Calculated properties

formula, symmetry, functional, remark, result
Na₂CaP₄O₁₂, P4/nbm, r2SCAN, -, total spin moment 0.00 μB/formula unit
Be₃Al₂C₃, R3̄m, r2SCAN+rVV10, -, magnetic moment 0.00 μB per formula unit
VCoCuAl, F-43m, r2SCAN, -, total magnetic moment 0.00 μB per formula unit
Rb2Si3B2O10, Fdd2, r2SCAN, -, total spin moment 0.00 μB/formula unit
Mg4CoCu3, P4/mmm, r2SCAN, another spin order may be lower, magnetic moment 1.21 μB per formula unit
SnNb₂AsO₇F, Pc, r2SCAN+rVV10, -, magnetic moment per formula unit 0.00 μB
Rh2MnAl, Fm-3m, r2SCAN, -, total spin moment 0.00 μB/formula unit
Sc₄V₂₃FeGe₂₄, C2, r2SCAN, the magnetic order is undecided, magnetic moment 2.70 μB per formula unit
Li2FeCl4, Cmmm, r2SCAN+rVV10, other calculations of this phase find no net moment, magnetic moment per formula unit 4.00 μB
PbCuF₄, C2/m, DD-r2SCANH, another spin order may be lower, total magnetic moment 1.00 μB/formula unit
NaSnS₂, Fd3̄m, PBEsol, -, total magnetic moment 0.00 μB per formula unit
Li₃Ca₉Nd₃Mg₃₄Zn₉, R3m, r2SCAN, 4f moments left out; the magnetic order is undecided, total magnetic moment 0.69 μB/formula unit
spinel MnIn₂O₄, -, r2SCAN+U, -, net magnetisation per formula unit 0.00 Bohr magnetons
LT-TiPtGe, -, r2SCAN, -, net magnetisation per formula unit 0.00 Bohr magnetons
KInBr₂, P2₁/m, r2SCAN+rVV10, -, total spin moment 0.00 μB per formula unit
Zr4Mo5Mn3, P63/mmc, PBE, -, net moment per formula unit 0.00 μB